DFT results

According to r2SCAN meta-GGA, Mo<sub>5</sub>Ti (space group #65) has a volume-normalized absorption cross section of a small nanosphere in water (400–700 nm) of 10 μm²/μm³ and a volume-normalized absorption cross section of a small nanosphere in water (700–1350 nm) of 3.7 μm²/μm³.

According to r2SCAN meta-GGA, Bi<sub>2</sub>AlTi<sub>4</sub> (space group #140) has a titanium electric field gradient (V<sub>zz</sub>) of 1.64 ×10²¹ V/m², an EFG asymmetry (Ti) of 0.09, a magnitude of the Ti quadrupole coupling constant of 9.78 MHz, a position of the highest-frequency peak in the titanium NQR spectrum of 2.09 MHz, an aluminum electric field gradient (V<sub>zz</sub>) of 0.80 ×10²¹ V/m² and an EFG asymmetry (Al) of 0.00.

According to N12-SX, Y2Pt3CuAl2 (space group P3m1) has a DOS within ~0.2 eV of E<sub>F</sub> of 0.443 states/eV per atom.

According to r2SCAN meta-GGA, NpOS (space group #129) has a number of 3p electrons per sulfur atom in filled states of 4.4 and a centroid of the occupied S 3p PDOS (E<sub>F</sub> = 0) of -2.41 eV.

At the r2SCAN+rVV10 level, the Ba<sub>3</sub>S<sub>4</sub>I<sub>2</sub> (110) surface (space group #15) (outermost layer I, subsurface S, from the bulk band edges) shows a surface ionization energy of 5.51 eV.

At the r2SCAN meta-GGA level, SnMg<sub>2</sub>Sc (space group #123) shows an unscreened free-electron (Drude) plasma energy of 4.61 eV, a smallest eigenvalue of the unscreened plasma frequency tensor of 4.32 eV, a position of the lowest plasmon resonance of 13.30 eV, a solar absorptance α<sub>s</sub> (opaque) of 45 %, a luminous transmittance T<sub>lum</sub> for a 10 nm thin film of 22 % and a hyperbolic window width of 0.00 eV.

At the r2SCAN+U fit to orders level, CrV3O8 (space group C2) shows a magnon bandwidth W from a fit to the energies of magnetic configurations of 133 meV, a θ<sub>CW</sub> (fit to energies of magnetic configurations) of 146 K, a mean-field Curie temperature from energy mapping of 209 K and a spin-wave stiffness D from energy mapping of 117 meV Å².

According to r2SCAN meta-GGA, Ge<sub>2</sub>SiS<sub>6</sub> (space group #72) has a ρ<sub>calc</sub> of 2.80 g/cm^3.

At the r2SCAN meta-GGA level, IrTbGe<sub>2</sub> (space group #71) shows a real part of the dielectric constant at a wavelength of 633 nm of 7.8 and an ε<sub>2</sub> at 633 nm of 14.

At the r2SCAN meta-GGA level, Al<sub>6</sub>Ga<sub>9</sub>Tl<sub>2</sub>Sr<sub>6</sub>Ge<sub>31</sub> (space group #146) shows a magnetic moment per atom of 0.00 μB per atom.

At the r2SCAN+D3(BJ) level, C<sub>10</sub>H<sub>6</sub>Se<sub>2</sub> (space group #2) shows a calculated energy gap of 2.35 eV.

At the r2SCAN+rVV10 level, MnFrTe<sub>2</sub> (space group #15) shows a net magnetization of 0.30 T and a degree of spin polarisation at the Fermi energy of 100 %.

According to rVV10, C<sub>10</sub>H<sub>8</sub>Br<sub>2</sub>F<sub>2</sub>Sb<sub>2</sub>Pt (space group #2) has an average volume per atom of 13.6 Å³ per atom.

At the r2SCAN meta-GGA level, the Zr<sub>4</sub>N<sub>3</sub> (100) surface (space group #12) (outermost layer a half layer of N, subsurface 2 Zr) shows a scalar surface stress ½ Tr f (positive if tensile) of 0.3 N/m.

According to r2SCAN meta-GGA, Mn2ZrSe4 (space group P4122) has a magnetic moment at the Zr site of -0.03 Bohr magnetons.

At the r2SCAN meta-GGA level, AlInHf<sub>4</sub>C<sub>2</sub> (space group #187) shows a worst-axis ρ<sub>0λ</sub> of 58.7 ×10⁻¹⁶ Ω m².